Calculated properties

[HSE06+SOC] Cd3Te2Se [No. 9]: undoped electrical conductivity over relaxation time at 900 K = 0.0021 ×10¹⁸ per Ω m s
[HSE06+SOC] InAlS2 [C2/c]: electrical conductivity per relaxation time σ/τ of the undoped material in its most conductive direction at 600 K = 0.0031 ×10¹⁸ per Ω m s, electrical conductivity per relaxation time σ/τ of the undoped material in its most conductive direction at 900 K = 0.10 ×10¹⁸ per Ω m s, second-highest principal conductivity over scattering time at 600 K without doping = 0.00050 ×10¹⁸ per Ω m s, second-highest principal conductivity over scattering time at 900 K without doping = 0.017 ×10¹⁸ per Ω m s, undoped σ/τ along the least conducting axis at 600 K = 0.00049 ×10¹⁸ per Ω m s, undoped σ/τ along the least conducting axis at 900 K = 0.017 ×10¹⁸ per Ω m s
[r2SCAN+SOC] CdSnAsP [No. 160] (remark: The undoped crystal's own electrons and holes change the coefficient by 10 μV/K or more up to 10²⁰ per cm³ at 300 K, up to 10²⁰ at 600 K and up to 10²⁰ at 900 K, and the second set's often at heavier doping and lower temperature too. Those values, of which some even have their sign reversed, hang on the overlap, and on giving electrons and holes the same relaxation time. r2SCAN can close a real gap. HSE06 gives these bands a gap of 0.05 eV): intrinsic electrical conductivity in the a direction divided by the relaxation time at 300 K = 4.7 ×10¹⁸ per Ω m s, intrinsic electrical conductivity in the a direction divided by the relaxation time at 600 K = 10 ×10¹⁸ per Ω m s, intrinsic electrical conductivity in the a direction divided by the relaxation time at 900 K = 18 ×10¹⁸ per Ω m s, undoped conductivity σ along lattice vector c divided by scattering time τ at 300 K = 1.5 ×10¹⁸ per Ω m s, undoped conductivity σ along lattice vector c divided by scattering time τ at 600 K = 2.9 ×10¹⁸ per Ω m s, undoped conductivity σ along lattice vector c divided by scattering time τ at 900 K = 5.2 ×10¹⁸ per Ω m s
[r2SCAN+SOC] TiGeO4 [No. 14]: electrical conductivity per relaxation time σ/τ of the undoped material in its most conductive direction at 900 K = 4.4e-05 ×10¹⁸ per Ω m s, second-highest principal conductivity over scattering time at 900 K without doping = 2.7e-05 ×10¹⁸ per Ω m s, undoped σ/τ along the least conducting axis at 900 K = 2.7e-05 ×10¹⁸ per Ω m s